Simulation summary

crystal & symmetry & system & functional & remark & result \\
\hline
FrSn2Cl5 & I4/mcm & 119Sn Mössbauer spectrum & r2SCAN+rVV10 & - & Sn isomer shift relative to CaSnO$_{3}$ or SnO$_{2}$ 4.00 mm/s; Mössbauer quadrupole splitting of tin -1.33 mm/s; electric field gradient V$_{zz}$ at Sn 14.6 ×10²¹ V/m²; tin electric field gradient (EFG) asymmetry parameter 0.77 \\
monoclinic Sr$_{3}$B$_{2}$S$_{6}$ & C2/m & - & r2SCAN shifted to the HSE06 gap & - & refractive index at 589 nm in a direction 27° from the a axis 2.02; refractive index at 589 nm at 17° to the c axis 2.29; n (E ∥ b, λ = 589 nm) 2.32 \\
SrBi2O4 & R-3m & - & rVV10 & - & E$_{f}$ -1.85 eV per atom \\
monoclinic Sc$_{2}$TeSe$_{2}$ & C2 & - & r2SCAN+rVV10 & - & magnetization M 0.00 Bohr magnetons per atom \\
monoclinic RbPb$_{2}$NpBr$_{8}$ & P2/m & - & r2SCAN+rVV10 shifted to the HSE06 gap & - & direct absorption onset at α = 1 μm⁻¹ 3.18 eV; calculated E$_{onset}$ − E$_{g}$ 0.17 eV; direct absorption onset at α = 10 μm⁻¹ 5.16 eV; 589 nm absorption coefficient due to k-conserving transitions 0.00 per μm; ideal solar cell efficiency η (thickness L = 0.5 μm, direct absorption) 3.0 % \\
orthorhombic Sc$_{2}$ZrSe & Cmcm & - & DFT (r2SCAN) & - & plasma frequency 3.19 eV; root mean square (RMS) electron velocity on the Fermi surface 3.16 ×10⁵ m/s; ρ$_{0λ}$ product 16.2 ×10⁻¹⁶ Ω m²; minimum plasma frequency 1.61 eV; highest plasma frequency ω$_{p}$ in any direction 4.21 eV; product of resistivity and electron mean free path along the most favourable axis 10.0 ×10⁻¹⁶ Ω m² \\
tetragonal WO3 & P4/ncc & Au substituting for W, 1 in 8 & DFT (PBEsol) & doubtful & total magnetic moment per cell 0.332 μB; maximum spin magnetic moment on a single atom 0.045 μB \\
monoclinic ZrSe$_{2}$S & P2$_{1}$/m & - & HSE06 + spin-orbit coupling & - & thermoelectric power of the undoped crystal along its lowest-resistivity direction at 600 K -1137 μV K⁻¹; thermoelectric power of the undoped crystal along its lowest-resistivity direction at 900 K -821 μV K⁻¹; Seebeck coefficient α without doping (second most conductive axis, T = 600 K) 947 μV K⁻¹; Seebeck coefficient α without doping (second most conductive axis, T = 900 K) 701 μV K⁻¹; thermoelectric power of the undoped crystal along its least conducting principal axis at 600 K -141 μV K⁻¹; thermoelectric power of the undoped crystal along its least conducting principal axis at 900 K 28 μV K⁻¹ \\
Sc2Hf4Sn3N3 & C2/c & - & DFT (r2SCAN) & - & shortest Hf–N bond length 2.23 angstrom; shortest Sc–N bond length 2.26 angstrom; shortest Sc–Sn bond length 3.02 angstrom \\
trigonal AgAsTeO$_{6}$ & P$\bar{3}$1c & interstitial H & r2SCAN with HSE06 band edges & further charges may be stable & (1+/1-) transition level above the valence band 1.94 eV; (1+/1-) transition level below the conduction band 0.17 eV \\
(013) orthorhombic Lu$_{7}$Pd$_{2}$Te$_{2}$ surface & Imm2 & - & DFT (r2SCAN) & - & surface formation energy 0.93 J m⁻² \\
Pm$\bar{3}$m ruthenium aluminide (100)/R$\bar{3}$m LaCuO$_{2}$(01$\bar{1}$2) contact & - & - & r2SCAN+rVV10 with HSE06 band edges & this method failed a lab check: a barrier's change between two metals on one substrate & n-type barrier height 2.04 eV; p-type barrier height 1.78 eV \\